Y4Fe2Ga5 (P2/m) / r2SCAN / total spin moment per formula unit: 0.00 μB
YMg2Cu9 (P6_3/mmc) / r2SCAN / total spin moment per formula unit: 0.00 μB
Cs6Cr7Te10 (Amm2) / r2SCAN / total spin moment per formula unit: 4.00 μB
ScMnSi (P-62m) / r2SCAN / total spin moment per formula unit: 0.00 μB
Sc5Ni2 (C2/c) / r2SCAN / total spin moment per formula unit: 0.00 μB
MnTe2 (P6_3mc) / r2SCAN+rVV10 (remark: another spin order may be lower) / total spin moment per formula unit: 3.14 μB
Li5O2(OH) (P21) / r2SCAN / total spin moment per formula unit: 0.00 μB
CaPd3N (Pm-3m) / r2SCAN / total spin moment per formula unit: 0.00 μB